Simulation summary

Formula; Space group; System; Theory; Remark; Result
monoclinic C12H19BiN2O4S; Pc; -; r2SCAN+rVV10; -; "avg. Bader vol. (N) 9.0 Å3; avg. Bader vol. (H) 6.7 Å3; avg. Bader vol. (Bi) 23.5 Å3; avg. Bader vol. (C) 9.9 Å3; avg. Bader vol. (O) 16.9 Å3; avg. Bader vol. (S) 3.6 Å3"
orthorhombic Au2Y3Zn9; Immm; -; r²SCAN; -; "imaginary part of the dielectric constant due to interband transitions at 0.5 eV 85; imaginary part of the dielectric constant due to interband transitions at 0.75 eV 62; imaginary part of the dielectric constant due to interband transitions at 1 eV 48; imaginary part of the dielectric constant due to interband transitions at 1.25 eV 36; imaginary part of the dielectric constant due to interband transitions at 1.5 eV 27; imaginary part of the dielectric constant due to interband transitions at 2 eV 19"
Na2YBiTe3Se; Pm; -1% biaxial strain in the (010) plane; r²SCAN; -; static dielectric constant ε0 22.0
Ti3NbN; Pm-3m; -; r²SCAN; -; "real part ε1 of the complex permittivity for 633 nm light 1.7; absorptive part ε2 of the complex permittivity for 633 nm light 23"
CaBiO3; P21/c; Bi vacancy, site 2a at 0 0 0; r2SCAN with HSE06 band edges; "further charges may be stable; The perfect crystal gains by a distortion that a defect or a carrier set off in another calculation, so it is probably unstable at 0 K, and these numbers are for the undistorted form"; "(+3/−1) level relative to the valence band maximum 0.64 eV; (+3/−1) level's depth below the conduction band minimum 0.94 eV"
ZnSiAs2 (101) (I-42d)/CuInS2 (101) (I-42d), fit 2; -; -; HSE06; this method missed its lab check; "valence band offset of ZnSiAs2 with respect to CuInS2 -0.01 eV; conduction band offset of ZnSiAs2 with respect to CuInS2 0.49 eV"
orthorhombic InNbO4 (indium niobate); Pnc2; n-type carriers; HSE06 + SOC; -; "900 K Seebeck coefficient when doped to 1e+18 carriers per cubic centimeter -833 μV K⁻¹; 900 K Seebeck coefficient when doped to 1e+19 carriers per cubic centimeter -634 μV K⁻¹; 900 K Seebeck coefficient when doped to 1e+20 carriers per cubic centimeter -436 μV K⁻¹; 900 K Seebeck coefficient when doped to 1e+21 carriers per cubic centimeter -237 μV K⁻¹"
monoclinic CaGaPd; P21/c; biaxially strained by +1% in the (100) plane; HSE06; -; average DOS within approximately ±0.4 eV of the Fermi level 0.308 states/eV per atom
monoclinic Bi2Se3 (bismuth selenide); C2/m; -; r2SCAN+rVV10; -; stiffness matrix element C46 3.8 GPa
trigonal AlInLa2Pd4; P-3m1; -; r²SCAN; -; "reflectivity at 450 nm 37 %; reflectivity at 550 nm 36 %; reflectivity at 633 nm 52 %; reflectivity at 650 nm 55 %"
glassy (ZrO2)0.35(HfO2)0.316(Ta2O5)0.13(TiO2)0.203; -; -; r2SCAN+rVV10; "a learned potential made the glass; this method failed its lab check; its conductivities tend to be low"; "Allen–Feldman κ at 100 K 0.410 W/(m K); Allen–Feldman κ at 150 K 0.578 W/(m K); Allen–Feldman κ at 200 K 0.705 W/(m K); Allen–Feldman κ at 250 K 0.798 W/(m K); Allen–Feldman κ at 400 K 0.952 W/(m K); Allen–Feldman κ at 500 K 1.00 W/(m K)"
orthorhombic IrLa2Mg4Rh (010); Amm2; thickness t = 6.2 Å; r²SCAN; -; surface energy per unit area 0.99 J/m²